* TiRuP in P-62m: r²SCAN energy above hull 12 meV/atom, cohesive energy 5.89 eV/atom, states at Fermi level 0.90 per eV per atom, unenhanced Sommerfeld coefficient 6.39 mJ/(mol K²), density 7.29 g/cm³
* orthorhombic NiPt₂Cu₃ in Pmmm, orthorhombic: PBEsol+DMFT electronic heat capacity coefficient γ 24.348 mJ/(mol K²)
* tetragonal NdCoGe₃ in I4mm, tetragonal: r²SCAN energy above hull 0.0 meV/atom, states at Fermi level 0.33 per eV per atom, unenhanced Sommerfeld coefficient 3.95 mJ/(mol K²), density 7.72 g/cm³
* hexagonal SrIr₂Zn₃ in P6/mmm, hexagonal: r²SCAN energy above hull 0.0 meV/atom, cohesive energy 3.79 eV/atom, states at Fermi level 0.41 per eV per atom, unenhanced Sommerfeld coefficient 5.82 mJ/(mol K²), density 10.38 g/cm³, formation energy with spin-orbit coupling -0.368 eV/atom